Calculated properties

compound	space group	functional	result
Si4C2SnGe	No. 6	DFT-PBEsol	unit cell volume (8 atoms) 132.9 Å³
GaAlAsSb	No. 26	SCAN0	unit cell volume 202.6 Å³; number of atoms in the cell 8; volume per atom 25.33 Å³
In2AlP3	Cmc21	DFT-r2SCAN	unit cell volume (Z = 4) 571.2 Å³
AsF4	No. 1	r2SCAN+D3(BJ)	unit cell volume (10 atoms) 136.2 Å³